Calculated properties

1. Y2AlGe2 in P4/mbm: r2SCAN meta-GGA unscreened free-carrier plasma energy ħω_p 3.23 eV, lowest bare plasma energy over all polarisations 3.03 eV, ħω of the lowest plasmon 15.59 eV, total solar absorptance of an opaque surface 47 %, visible light transmittance of a 10 nm film 17 %, width of the hyperbolic region 0.00 eV
2. Zr6Co2Rh in Immm: r2SCAN meta-GGA unscreened free-carrier plasma energy ħω_p 2.04 eV, lowest bare plasma energy over all polarisations 1.78 eV, ħω of the lowest plasmon 16.62 eV, negative of the ratio of the real to the imaginary part of the permittivity at 633 nm 0.01, total solar absorptance of an opaque surface 40 %, visible light transmittance of a 10 nm film 18 %
3. Y6SnGe2Te3 in C2/m: r²SCAN+rVV10 unscreened free-carrier plasma energy ħω_p 1.72 eV, lowest bare plasma energy over all polarisations 1.62 eV, ħω of the lowest plasmon 15.10 eV, total solar absorptance of an opaque surface 61 %, visible light transmittance of a 10 nm film 40 %, width of the hyperbolic region 0.00 eV
4. orthorhombic intermetallic Ba2Ag3Au in Fmmm, no. 69: r2SCAN meta-GGA unscreened free-carrier plasma energy ħω_p 3.90 eV, lowest bare plasma energy over all polarisations 3.19 eV, ħω of the lowest plasmon 7.42 eV, negative of the ratio of the real to the imaginary part of the permittivity at 633 nm 0.56, total solar absorptance of an opaque surface 45 %, visible light transmittance of a 10 nm film 41 %
5. tetragonal intermetallic Zr2In5 in P4/mbm, no. 127: r2SCAN meta-GGA unscreened free-carrier plasma energy ħω_p 3.11 eV, lowest bare plasma energy over all polarisations 1.96 eV, ħω of the lowest plasmon 13.27 eV, total solar absorptance of an opaque surface 42 %, visible light transmittance of a 10 nm film 22 %, width of the hyperbolic region 0.00 eV
6. MgAg2Au in I-4m2: r2SCAN meta-GGA unscreened free-carrier plasma energy ħω_p 8.52 eV, lowest bare plasma energy over all polarisations 8.42 eV, negative of the ratio of the real to the imaginary part of the permittivity at 633 nm 5.2, total solar absorptance of an opaque surface 15 %, visible light transmittance of a 10 nm film 52 %, width of the hyperbolic region 0.00 eV
7. orthorhombic intermetallic Ir2PdZn8 in Immm, no. 71: r2SCAN meta-GGA unscreened free-carrier plasma energy ħω_p 5.06 eV, lowest bare plasma energy over all polarisations 3.47 eV, ħω of the lowest plasmon 14.42 eV, negative of the ratio of the real to the imaginary part of the permittivity at 633 nm 0.23, total solar absorptance of an opaque surface 38 %, visible light transmittance of a 10 nm film 26 %
8. Hg2TaF6 in Cmmm: r²SCAN+rVV10 unscreened free-carrier plasma energy ħω_p 3.40 eV, lowest bare plasma energy over all polarisations 0.27 eV, ħω of the lowest plasmon 3.32 eV, threshold photon energy ħω_ib for interband absorption 7.12 eV, width of the transparency window above the plasmon 3.80 eV, total solar absorptance of an opaque surface 64 %